DFT results

Calculations on the Tl3TaSe2S2(110) surface in P-421m (against: GaAs) with HSE06, as a correction to r2SCAN+rVV10 (remark: the crystal distorts in a learned potential) yield a surface ionisation energy by HSE06 of 5.73 eV and a surface electron affinity by HSE06 of 2.75 eV.
Calculations on the (100) surface of RbW2O4F5 in C2/m (atoms: as cut) with HSE06, as a correction to r2SCAN+rVV10 yield a surface ionisation energy by HSE06 of 10.16 eV and a surface electron affinity by HSE06 of 5.74 eV.
With HSE06, as a correction to r2SCAN+rVV10, we obtain for the (100) surface of CaIn2O4 in Fd-3m a surface ionisation energy by HSE06 of 6.43 eV and a surface electron affinity by HSE06 at the most stable face of 2.81 eV.
Calculations on the orthorhombic beryllium silicon nitride(010) surface in Pna21 with HSE06, as a correction to r2SCAN+rVV10 yield a surface ionisation energy by HSE06 of 7.58 eV and a surface electron affinity by HSE06 at the most stable face of 1.11 eV.
With HSE06, as a correction to r2SCAN, we obtain for the scandium aluminate perovskite(100) surface a surface ionisation energy by HSE06 of 7.79 eV and a surface electron affinity by HSE06 of 1.22 eV.
With HSE06, as a correction to r2SCAN+rVV10, we obtain for the alpha-manganese molybdate(110) surface a surface ionisation energy by HSE06 of 6.22 eV and a surface electron affinity by HSE06 at the most stable face of 3.01 eV.
With HSE06, as a correction to r2SCAN+rVV10, we obtain for the MoTe5O18(11-22) surface in P-3 (remark: about 0.8 eV more on a face of like energy) a surface ionisation energy by HSE06 of 9.63 eV and a surface electron affinity by HSE06 at the most stable face of 6.46 eV.